InAgMg₂ [No. 123]
functional: r2SCAN meta-GGA
resistivity × MFP, worst axis: 11.0 ×10⁻¹⁶ Ω m²

Rb₄SiTe₄ [No. 137]
functional: r2SCAN+rVV10
rms atomic displacement of rubidium per Cartesian direction at 0 K: 0.058 angstrom
rms atomic displacement of silicon per Cartesian direction at 0 K: 0.053 angstrom
rms atomic displacement of tellurium per Cartesian direction at 0 K: 0.049 angstrom

1T-stannic sulfide, interstitial H (Hᵢ), in the growth that favours it most
functional: r2SCAN+rVV10 with HSE06 band edges
remark: further charges may be stable
ΔEf(q = +1) with the Fermi energy at the VBM: -0.52 eV

BaLiAs [No. 187], native Li interstitial (Liᵢ)
functional: r2SCAN+rVV10 with HSE06 band edges
remark: further charges may be stable
number of unpaired spins in charge state +1: 0.00
number of unpaired spins in charge state 0: 1

Pd₄La₂Ge₃Si [No. 115]
functional: r2SCAN meta-GGA
volume-normalized absorption cross section of a small nanosphere in water (400–700 nm): 25 μm²/μm³
volume-normalized absorption cross section of a small nanosphere in water (700–1350 nm): 6.7 μm²/μm³

monoclinic Mo₈O₂₃ [No. 13]
functional: r2SCAN+U
remark: without LO-TO splitting
highest-frequency Γ mode without LO–TO splitting: 940 cm⁻¹

PdEu₂H₆ [No. 139]
functional: HSE06 hybrid DFT
calculated band gap: 0.00 eV

L10 GaFeNi₂
functional: r2SCAN meta-GGA
spectral position of the reflectivity minimum: 720 nm
reflectivity at the dip: 44 %

Ca4PdAgAu2 [R-3m]
functional: r2SCAN meta-GGA
shear elastic modulus: 21.2 GPa
E: 55.9 GPa
Poisson's ratio (μ): 0.32
D_calc: 6.85 g/cm³
modulus of hydrostatic compression: 51.8 GPa
elastic anisotropy index Aᵁ: 0.08

IrIn2 [Fddd], -0.75% uniaxial strain along [100]
functional: r2SCAN meta-GGA
avg. transverse strain εT: 0.254 %

ZnBaSiS₄ [No. 43]
functional: r2SCAN+rVV10
electron effective mass: 0.81 m_e

C₁₆H₁₂Ag₂N₈ [No. 2], holes
functional: HSE06+SOC
Seebeck coefficient at 600 K and a carrier concentration of 1e+18 cm⁻³: 679 μV/K
Seebeck coefficient at 600 K and a carrier concentration of 1e+19 cm⁻³: 481 μV/K
Seebeck coefficient at 600 K and a carrier concentration of 1e+20 cm⁻³: 285 μV/K
Seebeck coefficient at 600 K and a carrier concentration of 1e+21 cm⁻³: 101 μV/K